Calculated properties

Zr2TiPd4As4 (Pm) by r2SCAN + spin-orbit coupling (remark: The undoped crystal's own electrons and holes change the coefficient by 10 μV/K or more up to 10²⁰ per cm³ at 300 K, up to 10²¹ at 600 K and up to 10²¹ at 900 K, and the second set's often at heavier doping and lower temperature too. Those values, of which some even have their sign reversed, hang on the overlap, and on giving electrons and holes the same relaxation time. r2SCAN can close a real gap. HSE06 gives these bands no gap) → thermopower of the undoped material at 300 K assuming DOS-proportional scattering 16 uV/K, thermopower of the undoped material at 600 K assuming DOS-proportional scattering 27 uV/K, thermopower of the undoped material at 900 K assuming DOS-proportional scattering 35 uV/K
uranium dinitride (Fm-3m) by r2SCAN + spin-orbit coupling (remark: The undoped crystal's own electrons and holes change the coefficient by 10 μV/K or more up to 10¹⁸ per cm³ at 600 K and up to 10²⁰ at 900 K, and the second set's often at heavier doping and lower temperature too. Those values hang on the gap, and on giving electrons and holes the same relaxation time. r2SCAN usually makes a gap too narrow. HSE06 gives these bands a gap of 1.35 eV) → thermopower of the undoped material at 600 K assuming DOS-proportional scattering 37 uV/K, thermopower of the undoped material at 900 K assuming DOS-proportional scattering 111 uV/K
chalcopyrite silver selenogallate by HSE06 + spin-orbit coupling → thermopower of the undoped material at 900 K assuming DOS-proportional scattering -787 uV/K
thorium(IV) selenide (Pnma) by r2SCAN + spin-orbit coupling (remark: The undoped crystal's own electrons and holes change the coefficient by 10 μV/K or more up to 10¹⁸ per cm³ at 900 K, and the second set's often at heavier doping and lower temperature too. Those values hang on the gap, and on giving electrons and holes the same relaxation time. r2SCAN usually makes a gap too narrow. HSE06 gives these bands a gap of 1.03 eV) → thermopower of the undoped material at 600 K assuming DOS-proportional scattering 82 uV/K, thermopower of the undoped material at 900 K assuming DOS-proportional scattering -64 uV/K
LaY3S6 (P21/m) by r2SCAN + spin-orbit coupling → thermopower of the undoped material at 900 K assuming DOS-proportional scattering -144 uV/K
Cd2Si2AsP3 (C2) by HSE06 + spin-orbit coupling → thermopower of the undoped material at 900 K assuming DOS-proportional scattering -783 uV/K
ordered Zr₀.₅Ti₀.₅Se₂ (P2/m) by HSE06 + spin-orbit coupling → thermopower of the undoped material at 300 K assuming DOS-proportional scattering 360 uV/K, thermopower of the undoped material at 600 K assuming DOS-proportional scattering 208 uV/K, thermopower of the undoped material at 900 K assuming DOS-proportional scattering 159 uV/K
TeSe₂ (P-3m1) by HSE06 + spin-orbit coupling → thermopower of the undoped material at 300 K assuming DOS-proportional scattering -254 uV/K, thermopower of the undoped material at 600 K assuming DOS-proportional scattering -125 uV/K, thermopower of the undoped material at 900 K assuming DOS-proportional scattering -86 uV/K
PtSeS (P3m1) by HSE06 + spin-orbit coupling → thermopower of the undoped material at 300 K assuming DOS-proportional scattering -113 uV/K, thermopower of the undoped material at 600 K assuming DOS-proportional scattering 81 uV/K, thermopower of the undoped material at 900 K assuming DOS-proportional scattering 115 uV/K
bismuth sulphide (R-3c) by HSE06 + spin-orbit coupling → thermopower of the undoped material at 600 K assuming DOS-proportional scattering 714 uV/K, thermopower of the undoped material at 900 K assuming DOS-proportional scattering 485 uV/K
PtSnS4 (C2/m) by r2SCAN + spin-orbit coupling → thermopower of the undoped material at 900 K assuming DOS-proportional scattering 340 uV/K
Ta₂Ru₃Sn₂ intermetallic (R3m) by HSE06 + spin-orbit coupling → thermopower of the undoped material at 600 K assuming DOS-proportional scattering -371 uV/K, thermopower of the undoped material at 900 K assuming DOS-proportional scattering -254 uV/K
Rb₂TeSe₂ (Cmc2₁) by r2SCAN + spin-orbit coupling (remark: The undoped crystal's own electrons and holes change the coefficient by 10 μV/K or more up to 10¹⁹ per cm³ at 900 K, and the second set's often at heavier doping and lower temperature too. Those values hang on the gap, and on giving electrons and holes the same relaxation time. r2SCAN usually makes a gap too narrow. HSE06 gives these bands a gap of 1.41 eV) → thermopower of the undoped material at 600 K assuming DOS-proportional scattering -762 uV/K, thermopower of the undoped material at 900 K assuming DOS-proportional scattering -557 uV/K
AgAuTe₄ (silver gold telluride) (P2/c) by r2SCAN + spin-orbit coupling (remark: The undoped crystal's own electrons and holes change the coefficient by 10 μV/K or more up to 10²⁰ per cm³ at 300 K, up to 10²⁰ at 600 K and up to 10²⁰ at 900 K, and the second set's often at heavier doping and lower temperature too. Those values, of which some even have their sign reversed, hang on the overlap, and on giving electrons and holes the same relaxation time. r2SCAN can close a real gap. HSE06 gives these bands a gap of 0.05 eV) → thermopower of the undoped material at 300 K assuming DOS-proportional scattering -28 uV/K, thermopower of the undoped material at 600 K assuming DOS-proportional scattering -27 uV/K, thermopower of the undoped material at 900 K assuming DOS-proportional scattering -18 uV/K
AlZnON (Pmc2₁) by r2SCAN + spin-orbit coupling → thermopower of the undoped material at 900 K assuming DOS-proportional scattering -877 uV/K
GaAgOS (P2₁/c) by r2SCAN + spin-orbit coupling (remark: The undoped crystal's own electrons and holes change the coefficient by 10 μV/K or more up to 10¹⁸ per cm³ at 900 K, and the second set's often at heavier doping and lower temperature too. Those values hang on the gap, and on giving electrons and holes the same relaxation time. r2SCAN usually makes a gap too narrow. HSE06 gives these bands a gap of 1.91 eV) → thermopower of the undoped material at 900 K assuming DOS-proportional scattering -666 uV/K